DFT results

r2SCAN+rVV10 predicts that CaTiSiO$_{5}$(100) grown on BaAgSb(0001) has a work of separation W$_{sep}$ of 0.744 J m-2, a shortest nearest-neighbor distance across the interface of 2.51 Å and an interface dipole of 2.20 eV.
r2SCAN+rVV10 gives W(110) on Pd$_{2}$Si(11$\bar{2}$1) a work of separation W$_{sep}$ of 4.04 J m-2, an adhesion work (no more than twice the surface energy of the metal) of 4.04 J m-2, a contact angle of 88 deg and an equilibrium interface separation d$_{eq}$ of 1.96 Å.
r2SCAN+rVV10 predicts that hexagonal MoS$_{2}$(0001) grown on PbI$_{2}$(0001) [4H polytype] has a work of separation W$_{sep}$ of 0.23 J m-2, a shortest nearest-neighbor distance across the interface of 3.58 Å and an interface dipole of 0.08 eV.
r2SCAN+rVV10 predicts that Sb(0001) on LaPO$_{4}$(010) (remark: this method failed a lab check: a work of adhesion's change between two substrates) has a work of separation W$_{sep}$ of 0.26 J m-2, an adhesion work (no more than twice the surface energy of the metal) of 0.26 J m-2 and a contact angle of 99 deg.
r2SCAN+rVV10 gives NaBr(100) grown on RbDyS$_{2}$(0001) a work of separation W$_{sep}$ of 0.129 J m-2, a shortest nearest-neighbor distance across the interface of 3.40 Å and an interface dipole of 0.346 eV.
r2SCAN+rVV10 predicts that GaS(0001) grown on hexagonal MoS$_{2}$(0001), coincidence cell 2 has a work of separation W$_{sep}$ of 0.258 J m-2, a shortest nearest-neighbor distance across the interface of 3.41 Å and an interface dipole of -0.0508 eV.
r2SCAN+rVV10 predicts that YZn(110) grown on NbRu(101) has a work of separation W$_{sep}$ of 3.28 J m-2, a shortest nearest-neighbor distance across the interface of 2.73 Å and a contact potential across the interface of -0.83 eV.
r2SCAN+rVV10 predicts that P3121 Te(10-10) on P42/mbc PdSe(100) has a work of separation W$_{sep}$ of 0.66 J m-2, a shortest nearest-neighbor distance across the interface of 2.59 Å and an interface dipole of -0.81 eV.